Compound  Space group  System  Method  Result
rhombohedral ordered ZnSe0.6Te0.4  R3m, no. 160  -  HSE  volume 25.5 Å³/atom
trigonal GeSSe  P3m1, no. 156  on the lattice of HfSSe  rSCAN  computed band gap 0.33 eV
rhombohedral PdNi2Si4  R-3m, no. 166  -  r²SCAN  density 5.88 g/cm³; energy above competing phases 22 meV/atom; cohesive energy 4.99 eV/atom; states at Fermi level 0.24 per eV per atom
monoclinic Ga2CuSc2  C2/m, no. 12  -  r²SCAN  states at the Fermi level 0.49 per eV per atom